DFT results

Task: estimate the r2SCAN with HSE06's shift result for amorphous As43Te57 (remark: a learned potential made the glass).
Answer: n(1550 nm) 4.452

Q: What does r2SCAN with HSE06's shift give for a-Te₆₁Se₁₇In₁₆Ge₆ (remark: a learned potential made the glass)?
A: The n(1550 nm) is 4.132.

Q: What does r2SCAN with HSE06's shift give for a-Ge₄₀Te₂₈Se₂₀Si₁₂ (remark: a learned potential made the glass)?
A: The n(1550 nm) is 3.925.

Q: What does r2SCAN with HSE06's shift give for a-Se₇₀As₁₆Ge₁₄ (remark: a learned potential made the glass)?
A: The n(1550 nm) is 2.612.